First-principles data

Calculations on Al2RhIr [P3m1, #156] with PET-OMat-S (machine-learned potential) yield a lowest optical phonon at the zone centre (negative if imaginary) of 68.50 cm⁻¹. With r2SCAN meta-GGA, we obtain for AgSbF6 [R-3, #148] a formation energy of -2.22 eV per atom. Calculations on Na3Sc2O4F [R-3m] with r2SCAN meta-GGA yield a density of 3.44 g/cm³ and a cohesive energy of 5.43 eV/atom. Calculations on cubic GaAs ((001) in-plane biaxial strain of -2%) with r²SCAN+D3(BJ) yield an energy relative to the unstrained cell of 7.522 meV/atom and a mean in-plane stress, positive in tension of -2.735 GPa.